First-principles data

| Compound | Space group | Method | Total magnetic moment per formula unit [μB] |
|---|---|---|---|
| RaPdI4 | P21/c | r²SCAN+rVV10 | 0.00 |